Simulation summary

formula & symmetry & functional & volume of the conventional unit cell (Z = 4) [Å³] \\
\hline
RhPb2 & #140 & DFT (r2SCAN) & 267.1 \\